Calculated properties

r2SCAN meta-GGA run on silver(I) perrhenate [No. 63] finished: decomposition energy (negative if stable) = 23 meV atom⁻¹
r²SCAN+D4 run on Bi1 I2 O2 Sb1 [No. 51] finished: formation energy per atom = -1.0 eV/atom
r²SCAN+D3 run on I [P-1] finished: total magnetic moment per atom = 0.0 μB per atom
r2SCAN meta-GGA run on MgFe6Ge6 [P6/mmm] finished: theoretical Eg = 0.0 eV
PET-OMAD-S (machine-learned potential) run on Hf2 N2 S1 [No. 164], at 6 GPa finished: V/N = 13 A^3/atom
DFT (PBEsol) run on HfSSe, neutral S-on-Se antisite in a sheet, 36-atom cell finished: conduction band minimum below the vacuum level = 5.2 eV
isotropic Eliashberg theory in PBEsol run on Sr2Hg [P4/mmm] finished: superconducting transition temperature from isotropic Eliashberg theory = 0.0 K
DFT (PBEsol) run on fluorite-type gold dialuminide finished: unit-cell parameter a = 6.002 Å, crystallographic density Dx = 7.709 g cm⁻³, average nearest-neighbor distance ⟨dNN⟩ = 2.599 Å, mean bond length at the Al site for 4-fold coordination = 2.599 Å; vs measured: a = 5.997 Å (293 K, specimen composition Al1.95Au, X-ray diffraction), density 7.5 g/cm³ (C1)
LAK run on (100)-oriented Nb1 O5 V1 surface [No. 31], 3.7 Å film (remark: doubtful: it includes the strain energy of another functional's geometry) finished: surface energy per unit area = 0.6 J/m2
DFT (PBE) run on C3 Ge5 [No. 215], +1% uniaxial strain along [001] finished: lowest Γ-point phonon frequency excluding acoustic modes (imaginary reported as negative) = 135.9 cm^-1
MACE-MPA-0 (machine-learned potential) run on Cr1 Hf2 N4 Ti1 [No. 10], +3% biaxial strain in the (100) plane finished: energy relative to the unstrained structure = 22.69 meV atom⁻¹, average in-plane stress (tensile positive) = 11.42 GPa
DFT (PBE) run on Gd2 Mg2 Yb1 [No. 139] finished: crystallographic density Dx = 6.03 g cm⁻³, cohesive energy = 2.47 eV/atom, DOS at EF = 1.26 per eV per atom
PET-OMAD-S (machine-learned potential) run on rubidium fluoride [No. 225], on the lattice of CsF finished: polycrystalline P-wave velocity = 2.783 km/s, isotropic aggregate VS = 1.651 km/s, Debye temperature (elastic) = 183.2 K; vs measured: unstrained RbF (rock salt, Fm-3m): longitudinal speed of sound 3.416 km/s (295 K, Hill average of single-crystal constants, ultrasonic pulse), transverse speed of sound 1.828 km/s (295 K, Hill average of single-crystal constants, ultrasonic pulse), Debye temperature 215.1 K (single crystal, 295 K, from elastic constants, Hill average of room-temperature elastic constants, ultrasonic pulse)
DFT-LDA run on N2 Nb1 V1 [No. 187] finished: theoretical Eg = 0.0 eV
GW (G₀W₀@r²SCAN) run on GaBr2O4(ClO2) [P21/m] finished: theoretical Eg = 5.1 eV
r²SCAN+rVV10 run on RbCu4Se3 [Cmcm] finished: crystallographic density Dx = 5.71 g cm⁻³, cohesive energy = 3.62 eV/atom, DOS at EF = 0.414 per eV per atom
DFT (PBEsol) run on LiAlSi [F-43m], +2% biaxial strain in the (110) plane finished: lowest Γ-point phonon frequency excluding acoustic modes (imaginary reported as negative) = 326.8 cm^-1
r2SCAN meta-GGA run on C2 Ti1 W1 [No. 194] finished: crystallographic density Dx = 10.08 g cm⁻³, cohesive energy = 7.35 eV/atom, DOS at EF = 0.09 per eV per atom
r²SCAN+rVV10 run on Cs1 Gd1 S4 [No. 125] finished: crystallographic density Dx = 4.52 g cm⁻³, decomposition energy (negative if stable) = 4 meV atom⁻¹, cohesive energy = 4.35 eV/atom
DFT (PBEsol) run on Al1 N3 Sc2 [No. 71] finished: lowest Γ-point phonon frequency excluding acoustic modes (imaginary reported as negative) = 134.8 cm^-1, lattice thermal conductivity (κxx + κyy + κzz)/3 at 300 K = 12.73 W/m·K, average κL at 300 K (isotopically pure) = 12.73 W/m·K
DFT (PBEsol) run on Al1 N2 Sc1 [No. 115], on the lattice of GaAlN2 finished: lowest Γ-point phonon frequency excluding acoustic modes (imaginary reported as negative) = 263.5 cm^-1, mean high-frequency relative permittivity = 5.967, long-wavelength index of refraction (isotropic average) = 2.443, birefringence (ne − no) = 0.042
DFT (PBEsol) run on (101̄0)-oriented hexagonal dinickel phosphide surface, 20.1 Å film finished: DOS within ~0.2 eV of EF = 0.590 states/eV per atom
AM05 run on Cd1 O6 Sb2 [No. 162] finished: V/N = 13 A^3/atom
r²SCAN+rVV10 run on titanium nitride fluoride [No. 129] finished: total magnetic moment per atom = 0.0 μB per atom
DFT (PBE) run on CaRh2Si2 [I4/mmm] finished: formation energy per atom = -1.0 eV/atom
r2SCAN meta-GGA run on UReB4 [Cmmm] finished: G-modulus = 219 GPa, Young's modulus E = 511 GPa
r²SCAN+rVV10 run on Al1 Ca1 O5 Os1 [No. 15] finished: formation energy per atom = -2.4 eV/atom
DFT (PBEsol) run on VPd3Ni2Si2Ge [Pm] finished: formation energy per atom = -0.5 eV/atom
r2SCAN meta-GGA run on Au3NbSe4 [P-43m] finished: r2SCAN electronic dielectric constant = 8.12
r2SCAN meta-GGA run on Ca2GaGe3 [P63/mmc] finished: hyperbolic bandwidth = 0.00 eV, CIELAB chroma = 1, perceptual lightness L* = 73, a* = 0.00, CIE b* = 1, smallest principal value of ħω_p = 2.66 eV
PBE+D3(BJ) run on Mo1 Se4 Ti1 [No. 51], 2D form, 4 layers finished: cleavage energy = 0.6 J/m2
HSE06 hybrid DFT run on Ca1 La2 Na1 Sb3 [No. 9] finished: theoretical Eg = 0.6 eV